Task: estimate the DFT-PBE result for CdCl2-type ferrous chloride.
Answer: unit cell volume (hexagonal axes, Z = 3) 221.5 Å³ and volume per atom 24.61 Å³

Task: estimate the SevenNet-0 (machine-learned potential) result for aluminum antimonide.
Answer: unit-cell volume 241.9 Å³, number of atoms in the cell 8 and volume per atom 30.24 Å³

Task: estimate the DFT-PBEsol result for AgMg₂AlO₄ [I4̄2m].
Answer: unit cell volume 194.7 Å³, number of atoms in the cell 16 and volume per atom 12.17 Å³

Task: estimate the PET-MAD-S 1.6 (machine-learned potential) result for HfSiC₂ [P3m1].
Answer: volume of the conventional unit cell (4 atoms) 52.38 Å³ and volume per atom 13.09 Å³

Q: What does DFT-PBEsol give for Th₂Cd [I4/mcm]?
A: The volume of the unit cell is 340.7 Å³ and the number of atoms in the cell is 12.

Q: What does DFT-HSE06 give for FeHf₂Si₂ [Immm]?
A: The volume of the unit cell is 153.0 Å³, the number of atoms in the cell is 10 and the volume per atom is 15.30 Å³.

Q: What does r2SCAN+SOC give for InGa₂Al₃Sb₆ [P3m1]?
A: The cell volume is 362.0 Å³ and the number of formula units Z is 1.

Task: estimate the r2SCAN+D3(BJ) result for InGaS₃ [R3m].
Answer: cell volume (hexagonal axes) 307.5 Å³ and number of formula units Z 3

Task: estimate the DFT-PBEsol result for Ra₃Sr₃Se₂O₄ [P1̄].
Answer: unit cell volume (Z = 1) 318.3 Å³

Task: estimate the DFT-r2SCAN result for AgPdZr₂F₁₁ [C2/m].
Answer: conventional cell volume 465.3 Å³ and number of atoms in the cell 30

Task: estimate the MACE-MPA-0 (machine-learned potential) result for In3GaTe4 [I422].
Answer: unit cell volume 520.5 Å³, number of formula units Z 2 and volume per atom 32.53 Å³

Q: What does DFT-PBEsol give for FeCoPd₆ [P4/mmm]?
A: The cell volume (8 atoms) is 110.9 Å³.